Q: What does r2SCAN give for La2Ti3O9 [P21]?
A: The cell volume (28 atoms) is 395.1 Å³ and the volume per atom is 14.11 Å³.